Simulation summary

CrBON [#26]
functional: r²SCAN
unit cell volume: 66.72 Å³
number of formula units Z: 2

ordered Mo0.25W0.75C [#8]
functional: GGA-PBEsol
unit cell volume (16 atoms): 174.8 Å³
volume per atom: 10.93 Å³

NbS2 [R-3m]
functional: GFN1-xTB (tight binding)
unit cell volume (hexagonal axes): 144.5 Å³
number of formula units Z: 3

Mg2Pt2SnSi [#11]
functional: r²SCAN
unit cell volume: 214.0 Å³
number of atoms in the cell: 12

HgSeS [#198]
functional: r2SCAN+rVV10
unit cell volume (Z = 4): 283.4 Å³
volume per atom: 23.62 Å³

C12H16Cl2CuN4O4 [#14]
functional: r2SCAN+rVV10
unit cell volume (Z = 2): 766.7 Å³
volume per atom: 9.830 Å³

Ba2Ni4Ga3Ge [#115]
functional: r²SCAN
unit cell volume (Z = 1): 199.8 Å³

Ca2IrAuIn4 [Pm]
functional: r²SCAN
unit cell volume (8 atoms): 184.3 Å³

MnSnRuO6 [#102]
functional: r2SCAN+U
unit cell volume: 192.8 Å³
number of formula units Z: 2

Mo2W5 [#166]
functional: PET-MAD-S 1.6 (machine-learned potential)
unit cell volume (hexagonal axes): 334.1 Å³
number of formula units Z: 3
volume per atom: 15.91 Å³

WRu3Co2 [#187]
functional: SevenNet-0 (machine-learned potential)
unit cell volume: 81.30 Å³
number of formula units Z: 1
volume per atom: 13.55 Å³

LaIrGe [#198]
functional: r2SCAN+D3(BJ)-ATM
unit cell volume (Z = 4): 273.0 Å³

ZnSnO2 [#99]
functional: MACE-MPA-0+D3(BJ) (machine-learned potential)
unit cell volume (4 atoms): 66.01 Å³
volume per atom: 16.50 Å³

InB2NSb2 [#8]
functional: GGA-PBEsol
unit cell volume (Z = 2): 208.6 Å³

Cd3ZnS2Se2 [#6]
functional: Stillinger-Weber (force field)
unit cell volume (8 atoms): 199.7 Å³

La4PtAl [#11]
functional: r²SCAN
unit cell volume: 355.4 Å³
number of atoms in the cell: 12

EuLaZn3In [P3m1]
functional: GGA-PBEsol
unit cell volume: 138.0 Å³
number of atoms in the cell: 6

BaH4O2BrCl [#8]
functional: HSE
unit cell volume (Z = 2): 418.4 Å³
volume per atom: 23.25 Å³

Hg2ZnS2Se [#156]
functional: GGA-PBE
unit cell volume (Z = 1): 154.3 Å³
volume per atom: 25.72 Å³

AgGe [#191]
functional: PET-OMAD-S (machine-learned potential)
unit cell volume (Z = 3): 120.0 Å³

Rh3IrPt2 [#123]
functional: r²SCAN
unit cell volume: 86.10 Å³
number of formula units Z: 1

AlWCO [#156]
functional: PET-OMAD-S (machine-learned potential)
unit cell volume (4 atoms): 46.01 Å³

V6O13 [#8]
functional: r²SCAN
unit cell volume: 441.2 Å³
number of formula units Z: 2

BaSrTiSnO6 [#129]
functional: MACE-MPA-0 (machine-learned potential)
remark: doubtful: the cells may differ in a second way, such as a distortion that only some of them made, so their differences needn't come from the stated change
unit cell volume (20 atoms): 267.6 Å³

TaCoB [#189]
functional: r²SCAN
unit cell volume (Z = 3): 97.83 Å³
volume per atom: 10.87 Å³

Sr3ZrFe2O9 [#123]
functional: GGA-PBEsol
unit cell volume (15 atoms): 181.1 Å³

Pd2Al [Pnma]
functional: optB86b-vdW
unit cell volume: 173.0 Å³
number of formula units Z: 4
volume per atom: 14.42 Å³

CsRuCl6 [#166]
functional: r²SCAN
unit cell volume (hexagonal axes): 719.5 Å³
number of formula units Z: 3

CaZn2SiAs [#107]
functional: r²SCAN
unit cell volume (Z = 2): 190.9 Å³

NaCd [#227]
functional: r²SCAN
unit cell volume: 383.2 Å³
number of formula units Z: 8

Mg2AgO6I [#146]
functional: r²SCAN
unit cell volume (hexagonal axes, 30 atoms): 335.7 Å³
volume per atom: 11.19 Å³

tetragonal GdNbO4
functional: r2SCAN+rVV10
unit cell volume: 303.1 Å³
number of atoms in the cell: 24